Calculated properties

monoclinic AlCa$_2$F$_8$ [C2/m, No. 12] | DFT (LDA) | mean density of states in a window of roughly ±0.4 eV centred on E$_F$ 1.065 states/eV per atom
monoclinic F$_6$K$_3$Na$_2$ [C2/m, No. 12] | DFT-HSE06 | maximum absolute local magnetic moment on F (atomic-sphere integration) 0.23 μ_B
rhombohedral CuGdO$_3$ [R$\bar{3}$c, No. 167] | DFT-r2SCAN | mean-field ordering temperature 966 K | Weiss temperature θ$_W$ -27 K | energy width of the spin-wave spectrum 527 meV
rhombohedral FeNi$_2$O$_6$Pd [R3, No. 146] | r2SCAN+U | average Bader volume of Ni 8.2 Å3 | average Bader volume of Fe 7.6 Å3 | average Bader volume of Pd 10.9 Å3 | average Bader volume of O 10.9 Å3
Pt2Pd8MgInGe2 [I4/mmm], +2.4% biaxial strain in the (001) plane | DFT-r2SCAN | mean density of states in a window of roughly ±0.4 eV centred on E$_F$ 0.539 states/eV per atom | strain energy E$_s$ 8.372 meV atom⁻¹ | mean in-plane normal stress in the tension-positive convention 3.467 GPa
orthorhombic Lu$_3$O$_7$Ta [C222$_1$, No. 20], gap: HSE06, wavelength: 1460, pitch: 656, height: 1168 | Meep, on r2SCAN with the gap of HSE06 | metalens zone efficiency at 1460 nm 54.2 %
triclinic C$_{18}$H$_{14}$O$_2$S$_2$ [P$\bar{1}$, No. 2], under 2 GPa | r2SCAN+D3(BJ) | distance from S to its farthest first-shell neighbor 1.730 Å | volumetric strain -10.46 %
TaNbNi4Ir2 [Amm2], 193Ir Mössbauer spectrum | DFT-r2SCAN | Ir IS vs. Ir metal 1.34 mm/s
MgTiSn4 [I4/mcm] | DFT-r2SCAN | partial DOS of Ti 3d states at E$_F$ per eV and Ti atom 1.36 | partial DOS of Sn 5s states at E$_F$ per eV and Sn atom 0.044 | partial DOS of Sn 5p states at E$_F$ per eV and Sn atom 0.48
triclinic CuF$_6$Ru [P$\bar{1}$, No. 2] | r2SCAN+U | E above hull 0.0 meV atom⁻¹ | theoretical density 4.66 g/cc
orthorhombic Ga$_5$Ru$_4$Ti [Cmmm, No. 65] | DFT-r2SCAN | modulus of elasticity in shear 94 GPa | modulus of elasticity 244 GPa
trigonal AuPdSb$_2$ [P$\bar{3}$m1, No. 164] | DFT-PBEsol | E$_f$ -0.26 eV/atom
cubic iron mononitride [F$\bar{4}$3m, No. 216], double counting: fixed, bands: pbesol, kelvin: 600 | PBEsol+DMFT at 600 K with a fixed double counting | magnetic-ion character at the poorer band edge in DMFT, set to 0 if gapless or if a wide band determines the gap 0.00 %
orthorhombic GeMn$_6$V$_5$(010) [Cmmm, No. 65], thickness t = 6.0 Å | r2SCAN+rVV10 (remark: doubtful) | workfunction 4.71 eV
cubic GeSc$_2$Te$_4$ [Fd$\bar{3}$m, No. 227] | DFT (LDA) | hole conductivity effective mass (directional harmonic mean) 0.249 m0
orthorhombic BaCoOS [Cmcm, No. 63] | DFT-r2SCAN | incompressibility 68 GPa
trigonal IKO$_6$Ti [P312, No. 149] | DFT-HSE06 | calculated direct gap E$_g$^dir 4.08 eV | theoretical density 3.73 g/cc | formation energy with respect to competing phases 18 meV atom⁻¹
orthorhombic In$_3$MgSn$_2$ [Cmmm, No. 65] | DFT-r2SCAN | ħω_p 8.20 eV | root-mean-square Fermi velocity 12.5 ×10⁵ m/s | ρλ 9.57 ×10⁻¹⁶ Ω m² | smallest principal plasma frequency 7.87 eV | ω$_p$,max 8.66 eV | product of resistivity and electron mean free path along the most favourable axis 8.80 ×10⁻¹⁶ Ω m²
Mg7CdRh4 [Imma], far pair | DFT-r2SCAN | d$_{min}$(Cd–Cd) 4.501 Å
Ca3ZnO4 [Cmmm] | DFT-r2SCAN | C$_{44}$ 79.5 GPa | C$_{55}$ 37.4 GPa | C$_{66}$ 79.2 GPa
monoclinic CuSiY$_2$ [P2$_1$/m, No. 11] | DFT-r2SCAN | site-projected magnetic moment of Si -0.03 μ_B
tetragonal As$_3$Ca$_2$GePt$_4$ [P$\bar{4}$m2, No. 115] | DFT-r2SCAN | electronic DOS at the Fermi energy 0.58 per eV per atom
orthorhombic Cs$_4$O$_{10}$Pu$_3$ [Amm2, No. 38] | DFT-r2SCAN | E above hull 72 meV atom⁻¹ | atomization energy per atom 4.98 eV/atom | theoretical density 7.52 g/cc | heat of formation with spin-orbit effects included -2.641 eV/atom
hexagonal B$_6$BrCs$_3$H$_{12}$Se$_4$ [P6$_3$mc, No. 186], N$_{Se}$ defect, 6c site (0.23, 0.77, 0.6), in equilibrium with the host's decomposition products | r2SCAN with HSE06 band edges | formation energy in the 0 charge state with the Fermi level at the valence band maximum 2.25 eV | formation energy in the -1 charge state with the Fermi level at the valence band maximum 4.58 eV
cubic Fe$_4$P$_{12}$Pr [Im$\bar{3}$, No. 204] | revPBE+D3 (remark: 4f moments left out) | spin moment at the Fe site 0.00 μ_B
RuB2 [Pmmn] | DFT-r2SCAN | distance from Ru to its farthest first-shell neighbor 2.273 Å
monoclinic Ca$_2$Pd$_6$Sn [C2/m, No. 12] | DFT-r2SCAN | modulus of elasticity in shear 33.2 GPa | modulus of elasticity 90.3 GPa | Poisson's ratio (μ) 0.36 | theoretical density 8.10 g/cc | hydrostatic bulk modulus 106 GPa | A^U 0.58
rhombohedral As$_2$Cu$_3$K$_3$ [R$\bar{3}$m, No. 166] | DFT-r2SCAN | lattice vibrational free energy at 50 K 22 meV atom⁻¹ | lattice vibrational free energy at 100 K 15 meV atom⁻¹ | lattice vibrational free energy at 200 K -11 meV atom⁻¹ | lattice vibrational free energy at 298 K -49 meV atom⁻¹ | lattice vibrational free energy at 600 K -210 meV atom⁻¹ | lattice vibrational free energy at 1000 K -483 meV atom⁻¹
monoclinic CuNa$_2$S$_6$U$_2$ [C2/c, No. 15] | DFT-r2SCAN | E above hull 41 meV atom⁻¹ | atomization energy per atom 4.62 eV/atom | theoretical density 4.76 g/cc | heat of formation with spin-orbit effects included -1.472 eV/atom
monoclinic F$_7$Na$_3$Y [Cm, No. 8] | DFT-HSE06 | calculated spin-resolved band gap (one channel) 9.27 eV
Fe2P-type GePt$_2$, p-type conduction | r2SCAN + SOC (remark: The undoped crystal's own electrons and holes change the coefficient by 10 μV/K or more up to 10²¹ per cm³ at 300 K, up to 10²¹ at 600 K and up to 10²¹ at 900 K, and the second set's often at heavier doping and lower temperature too. Those values hang on the overlap, and on giving electrons and holes the same relaxation time. HSE06 gives these bands no gap) | S at carrier concentration 1e+18 cm⁻³ and T = 300 K 3 μV/K | S at carrier concentration 1e+19 cm⁻³ and T = 300 K 3 μV/K | S at carrier concentration 1e+20 cm⁻³ and T = 300 K 3 μV/K | S at carrier concentration 1e+21 cm⁻³ and T = 300 K 3 μV/K
monoclinic manganese(IV) selenite [P2$_1$/c, No. 14] | r2SCAN+U | average QTAIM charge of Mn 2.05 e | average QTAIM charge of Se 2.13 e | average QTAIM charge of O -1.05 e